Q: What does r2SCAN+rVV10 give for amorphous Bi46Ga40Te14 oxide (remark: a learned potential made the glass)?
A: The vibrational entropy at 300 K is 3.02 k_B per atom and the zero-point energy is 59.3 meV/atom.

Task: estimate the r2SCAN+rVV10 result for amorphous In68Sn32 oxide (remark: a learned potential made the glass).
Answer: vibrational entropy at 300 K 2.61 k_B per atom and zero-point energy 62.9 meV/atom

Task: estimate the r2SCAN+rVV10 result for amorphous Ge29As22Sb19Te30 (at.%) (remark: a learned potential made the glass).
Answer: vibrational entropy at 300 K 5.23 k_B per atom and zero-point energy 23.0 meV/atom

Task: estimate the r2SCAN+rVV10 result for amorphous (ZnO)0.525(SnO2)0.383(Ga2O3)0.093 (remark: a learned potential made the glass).
Answer: vibrational entropy at 300 K 2.56 k_B per atom and zero-point energy 64.6 meV/atom

Q: What does r2SCAN+rVV10 give for amorphous Si0.79Al0.21O0.58N0.87 (remark: a learned potential made the glass)?
A: The vibrational entropy at 300 K is 1.35 k_B per atom and the zero-point energy is 106 meV/atom.

Q: What does r2SCAN+rVV10 give for amorphous As7Se24S69 (at.%) (remark: a learned potential made the glass)?
A: The vibrational entropy at 300 K is 4.35 k_B per atom and the zero-point energy is 37.4 meV/atom.

Task: estimate the r2SCAN+rVV10 result for amorphous ZnO–SnO2–In2O3 (74.5 mol% ZnO, 19.1 mol% SnO2, 6.4 mol% In2O3) (remark: a learned potential made the glass).
Answer: vibrational entropy at 300 K 2.73 k_B per atom and zero-point energy 60.1 meV/atom

Task: estimate the r2SCAN+rVV10 result for amorphous As25Se60Te15 (remark: a learned potential made the glass).
Answer: vibrational entropy at 300 K 5.33 k_B per atom and zero-point energy 23.8 meV/atom

Task: estimate the r2SCAN+rVV10 result for amorphous (HfO2)0.734(La2O3)0.146(Ta2O5)0.12 (remark: a learned potential made the glass).
Answer: vibrational entropy at 300 K 2.59 k_B per atom and zero-point energy 65.1 meV/atom

Q: What does r2SCAN+rVV10 give for amorphous Sb25Ge7Se68 (remark: a learned potential made the glass)?
A: The vibrational entropy at 300 K is 5.27 k_B per atom and the zero-point energy is 23.6 meV/atom.

Q: What does r2SCAN+rVV10 give for amorphous Si0.65Ca0.24Al0.11O0.91N0.53 (remark: a learned potential made the glass)?
A: The vibrational entropy at 300 K is 1.68 k_B per atom and the zero-point energy is 96.5 meV/atom.

Task: estimate the r2SCAN+rVV10 result for amorphous C50Si33N17 (ρ = 2.460 g/cm³) (remark: a learned potential made the glass).
Answer: vibrational entropy at 300 K 1.20 k_B per atom and zero-point energy 116 meV/atom

Task: estimate the r2SCAN+rVV10 result for amorphous (ZrO2)0.497(TiO2)0.328(HfO2)0.116(Y2O3)0.058 (remark: a learned potential made the glass).
Answer: vibrational entropy at 300 K 2.24 k_B per atom and zero-point energy 69.8 meV/atom

Task: estimate the r2SCAN+rVV10 result for amorphous As21Ge15Te64 (remark: a learned potential made the glass).
Answer: vibrational entropy at 300 K 5.64 k_B per atom and zero-point energy 20.7 meV/atom

Task: estimate the r2SCAN+rVV10 result for amorphous Ge5Te88Se7 (remark: a learned potential made the glass).
Answer: vibrational entropy at 300 K 6.11 k_B per atom and zero-point energy 17.1 meV/atom

Task: estimate the r2SCAN+rVV10 result for amorphous Ge42Sb24Te11Se23 (at.%) (remark: a learned potential made the glass).
Answer: vibrational entropy at 300 K 5.04 k_B per atom and zero-point energy 24.5 meV/atom

Q: What does r2SCAN+rVV10 give for amorphous Si11C56O5H28 (at.%, ρ = 1.690 g/cm³) (remark: a learned potential made the glass)?
A: The vibrational entropy at 300 K is 0.966 k_B per atom and the zero-point energy is 184 meV/atom.

Q: What does DFT-r2SCAN give for Mo38W18Ni13Si31 glass (at.%) (remark: a learned potential made the glass)?
A: The vibrational entropy at 300 K is 3.46 k_B per atom and the zero-point energy is 40.3 meV/atom.

Task: estimate the r2SCAN+rVV10 result for amorphous (SiO2)0.66(CaO)0.34 (remark: a learned potential made the glass).
Answer: vibrational entropy at 300 K 1.96 k_B per atom and zero-point energy 91.8 meV/atom

Task: estimate the r2SCAN+rVV10 result for amorphous In63Sn37 oxide (remark: a learned potential made the glass).
Answer: vibrational entropy at 300 K 2.57 k_B per atom and zero-point energy 63.5 meV/atom

Task: estimate the r2SCAN+rVV10 result for amorphous C59H20Si11O10 at 2.711 g/cm³ (remark: a learned potential made the glass; the glass is under strong stress).
Answer: vibrational entropy at 300 K 0.740 k_B per atom and zero-point energy 182 meV/atom

Q: What does DFT-r2SCAN give for Co62B14P24 glass (at.%) (remark: a learned potential made the glass)?
A: The vibrational entropy at 300 K is 2.83 k_B per atom and the zero-point energy is 51.9 meV/atom.

Q: What does r2SCAN+rVV10 give for amorphous La50Nb37Ta13 oxide (remark: a learned potential made the glass)?
A: The vibrational entropy at 300 K is 2.72 k_B per atom and the zero-point energy is 62.9 meV/atom.

Task: estimate the r2SCAN+rVV10 result for amorphous Si0.7Al0.3O1.21N0.43 (remark: a learned potential made the glass).
Answer: vibrational entropy at 300 K 1.52 k_B per atom and zero-point energy 103 meV/atom

Task: estimate the r2SCAN+rVV10 result for amorphous (Al2O3)0.435(Nb2O5)0.304(TiO2)0.261 (remark: a learned potential made the glass).
Answer: vibrational entropy at 300 K 1.94 k_B per atom and zero-point energy 81.0 meV/atom

Task: estimate the r2SCAN+rVV10 result for amorphous SnO2–ZnO–In2O3 (62.6 mol% SnO2, 25.7 mol% ZnO, 11.7 mol% In2O3) (remark: a learned potential made the glass).
Answer: vibrational entropy at 300 K 2.54 k_B per atom and zero-point energy 64.9 meV/atom

Q: What does r2SCAN+rVV10 give for amorphous In62Zn25Si13 oxide (remark: a learned potential made the glass)?
A: The vibrational entropy at 300 K is 2.60 k_B per atom and the zero-point energy is 65.9 meV/atom.

Task: estimate the r2SCAN+rVV10 result for amorphous Si0.81Ca0.19O0.94N0.58 (remark: a learned potential made the glass; the cells have voids).
Answer: vibrational entropy at 300 K 1.64 k_B per atom and zero-point energy 100 meV/atom

Task: estimate the r2SCAN+rVV10 result for amorphous Ge7Se68S25 (at.%) (remark: a learned potential made the glass).
Answer: vibrational entropy at 300 K 4.93 k_B per atom and zero-point energy 29.7 meV/atom

Q: What does r2SCAN+rVV10 give for amorphous Ge42Te58 (at.%) (remark: a learned potential made the glass)?
A: The vibrational entropy at 300 K is 5.56 k_B per atom and the zero-point energy is 20.4 meV/atom.

Q: What does r2SCAN+rVV10 give for amorphous (Nb2O5)0.515(TiO2)0.485 (remark: a learned potential made the glass)?
A: The vibrational entropy at 300 K is 2.26 k_B per atom and the zero-point energy is 72.4 meV/atom.

Q: What does r2SCAN+rVV10 give for amorphous Hf0.85Zr0.09Sc0.06O0.79N0.79 (remark: a learned potential made the glass)?
A: The vibrational entropy at 300 K is 2.48 k_B per atom and the zero-point energy is 67.6 meV/atom.